DFT results

Compound; Symmetry; System; Method; Remark; Result
Sc₂NaI₆; #163; -; r2SCAN+rVV10; -; "ΔE_hull 0.0 meV/atom; crystal binding energy relative to isolated atoms 3.45 eV per atom; calculated density 4.40 g/cc; E_form (SOC) -1.401 eV per atom"
SnTi₂ZrS₈; #10; -; r2SCAN+D3(BJ); -; frequency of the lowest Γ-point optical mode (negative values denote imaginary frequencies) -70.28 cm⁻¹
HoKP₄O₁₂; #15; at T = 300 K; r²SCAN; -; "lattice thermal conductivity along the a axis within a single 100 nm grain 1.4 W m-1 K-1; lattice thermal conductivity along the b axis within a single 100 nm grain 1.1 W m-1 K-1; single-grain lattice thermal conductivity κl (c axis, 100 nm grain) 1.2 W m-1 K-1"
RbGdMnTe3; Cmcm; -; r2SCAN+rVV10; -; "ΔE_hull 0.0 meV/atom; crystal binding energy relative to isolated atoms 3.98 eV per atom; calculated density 5.43 g/cc; E_form (SOC) -1.286 eV per atom"
InMnTa₂; #123; in the unit cell of Hf₂MnIn; PBEsol; -; "density of states within about 0.2 eV of the Fermi energy 1.119 states/eV per atom; average Fermi velocity 2.655 10⁵ m/s; elastic stiffness coefficient c11 170.9 GPa; elastic stiffness coefficient c12 23.12 GPa; elastic stiffness coefficient c13 120.0 GPa; elastic stiffness coefficient c33 99.68 GPa"
PdYSb₂; #129; -; r²SCAN; -; "G-modulus 29.7 GPa; elastic modulus (E) 78.5 GPa; Poisson ratio 0.32; calculated density 7.74 g/cc; modulus of hydrostatic compression 73.8 GPa; universal elastic anisotropy index 0.05"
Au₂Cu₅Pt₂; #12; -; r²SCAN; -; average interband contribution to Im(ε) in the 800–2500 nm range 35
FeCd₇Ag₁₆Si₈O₃₂; #5; -; r²SCAN; the magnetic order is undecided; "largest atomic magnetic moment 3.46 μB; magnetic polarization J 0.05 T; energy of the lowest non-ferromagnetic order relative to the ferromagnetic state -4 meV per magnetic atom"
MgNbPd4; C2/m; -; r²SCAN; -; "interband contribution to ε2 at 0.5 eV 72; interband contribution to ε2 at 0.75 eV 57; interband contribution to ε2 at 1 eV 36; interband contribution to ε2 at 1.25 eV 24; interband contribution to ε2 at 1.5 eV 22; interband contribution to ε2 at 2 eV 24"
CaBa₂S₃; #164; -; r2SCAN+rVV10 shifted to the HSE06 gap; -; "direct absorption onset at α = 1 μm⁻¹ 3.39 eV; computed excess of the optical onset over the energy gap 0.37 eV; direct absorption onset at α = 10 μm⁻¹ 3.58 eV; optical absorption coefficient for vertical transitions at a wavelength of 589 nm 0.00 per μm; maximum theoretical PV efficiency for a 0.5-micrometer-thick absorber (direct absorption only) 1.5 %"
LaTi0.25Ga0.75O3; Pnma; random alloy; r2SCAN+U; -; "alloy formation energy relative to the end members 5.1 meV/atom; alloy interaction parameter 0.137 eV per shared site; total spin moment per atom 0.00 μB per atom; calculated density 6.93 g/cc; departure of the cell volume from Vegard's law (positive if larger) 0.2 %"
Ge₃₈S₆₂ glass (at.%); -; -; r²SCAN; a learned potential made the glass; εs 8.511
cementite (Fe₃C); #62; -; rVV10; -; Fe spin moment 1.83 μB
C20H30F6FeP; C2/m; -; r2SCAN+rVV10; -; "spin splitting between the valence band edges 0.47 eV; E_CBM(opposite spin) − E_CBM 1.34 eV"
Ta₃LaO₉; #12; -; r²SCAN; -; "ΔE_hull 16 meV/atom; crystal binding energy relative to isolated atoms 7.40 eV per atom; calculated density 7.49 g/cc; E_form (SOC) -3.296 eV per atom; cohesive energy with SOC 7.29 eV per atom"
Pd₉Ni₂Cr; #123; -; r²SCAN; -; V/N 14.2 Å^3/atom